Simulation summary

crystal  symmetry  system  functional  result
ZnScCrS4  Imma, orthorhombic  at 300 K  r²SCAN  lattice thermal conductivity κL in the a direction 11 W m⁻¹ K⁻¹; lattice thermal conductivity κl in the b direction 12 W m⁻¹ K⁻¹; lattice part of the thermal conductivity along c 12 W m⁻¹ K⁻¹
Ca2Zn2P3  C2/m, monoclinic  at 600 K  r²SCAN  phonon thermal conductivity (κph) 1.6 W m⁻¹ K⁻¹; lattice contribution to thermal conductivity in the isotopically pure limit 1.6 W m⁻¹ K⁻¹; lattice thermal conductivity of a polycrystal with 100 nm grains 1.4 W m⁻¹ K⁻¹; lattice thermal diffusivity 0.79 mm²/s; CV 2.04 MJ/(m³ K); anharmonic phonon line width in % of frequency (heat-capacity-weighted average) 4.7
PrEr3S6  P21/m, monoclinic  at 600 K  r²SCAN  lattice thermal conductivity κL in the a direction 1.4 W m⁻¹ K⁻¹; lattice thermal conductivity κl in the b direction 2.2 W m⁻¹ K⁻¹; lattice part of the thermal conductivity along c 1.8 W m⁻¹ K⁻¹
pyrophanite (MnTiO3)  R-3  at 300 K  r²SCAN+U  phonon thermal conductivity (κph) 8.3 W m⁻¹ K⁻¹; lattice contribution to thermal conductivity in the isotopically pure limit 8.4 W m⁻¹ K⁻¹; lattice thermal conductivity of a polycrystal with 100 nm grains 5.3 W m⁻¹ K⁻¹; lattice thermal diffusivity 2.9 mm²/s; CV 2.92 MJ/(m³ K); anharmonic phonon line width in % of frequency (heat-capacity-weighted average) 2.5
NaCaMn2(HPO4)2(PO4)  C2/c, monoclinic  at 600 K  r²SCAN+U  phonon thermal conductivity (κph) 1.6 W m⁻¹ K⁻¹; lattice contribution to thermal conductivity in the isotopically pure limit 1.6 W m⁻¹ K⁻¹; lattice thermal conductivity of a polycrystal with 100 nm grains 1.5 W m⁻¹ K⁻¹; lattice thermal diffusivity 0.52 mm²/s; CV 3.07 MJ/(m³ K); anharmonic phonon line width in % of frequency (heat-capacity-weighted average) 7.4
Cu2PdO4  P-1, triclinic  at 300 K  r²SCAN  lattice thermal conductivity κL in the a direction 18 W m⁻¹ K⁻¹; lattice thermal conductivity κl in the b direction 15 W m⁻¹ K⁻¹; lattice part of the thermal conductivity along c 15 W m⁻¹ K⁻¹
Mg3HgO4  Pmn21  at 300 K  r²SCAN  phonon thermal conductivity (κph) 11 W m⁻¹ K⁻¹; lattice contribution to thermal conductivity in the isotopically pure limit 11 W m⁻¹ K⁻¹; lattice thermal conductivity of a polycrystal with 100 nm grains 6.4 W m⁻¹ K⁻¹; lattice thermal diffusivity 4.5 mm²/s; CV 2.44 MJ/(m³ K); anharmonic phonon line width in % of frequency (heat-capacity-weighted average) 1.1
NaCrSe2  R-3m, rhombohedral  at 300 K  r²SCAN  phonon thermal conductivity (κph) 7.1 W m⁻¹ K⁻¹; lattice contribution to thermal conductivity in the isotopically pure limit 7.4 W m⁻¹ K⁻¹; lattice thermal conductivity of a polycrystal with 100 nm grains 5.7 W m⁻¹ K⁻¹; lattice thermal diffusivity 3.8 mm²/s; CV 1.89 MJ/(m³ K); anharmonic phonon line width in % of frequency (heat-capacity-weighted average) 1.2
tetradymite Bi2Te2S  -  at 600 K  r²SCAN+rVV10  phonon thermal conductivity (κph) 1.0 W m⁻¹ K⁻¹; lattice contribution to thermal conductivity in the isotopically pure limit 1.0 W m⁻¹ K⁻¹; lattice thermal conductivity of a polycrystal with 100 nm grains 0.81 W m⁻¹ K⁻¹; lattice thermal diffusivity 0.79 mm²/s; CV 1.29 MJ/(m³ K); anharmonic phonon line width in % of frequency (heat-capacity-weighted average) 7.1
h-boron nitride  -  at 600 K  r²SCAN+rVV10  lattice thermal conductivity κL in the a direction 190 W m⁻¹ K⁻¹; lattice thermal conductivity κl in the b direction 190 W m⁻¹ K⁻¹; lattice part of the thermal conductivity along c 3.9 W m⁻¹ K⁻¹
vysotskite (PdS)  P42/m  at 600 K  r²SCAN  lattice thermal conductivity κL in the a direction 10 W m⁻¹ K⁻¹; lattice thermal conductivity κl in the b direction 10 W m⁻¹ K⁻¹; lattice part of the thermal conductivity along c 8.1 W m⁻¹ K⁻¹
RbPrS2  R-3m, rhombohedral  at 300 K  r²SCAN+rVV10  lattice thermal conductivity κL in the a direction 4.3 W m⁻¹ K⁻¹; lattice thermal conductivity κl in the b direction 4.3 W m⁻¹ K⁻¹; lattice part of the thermal conductivity along c 2.5 W m⁻¹ K⁻¹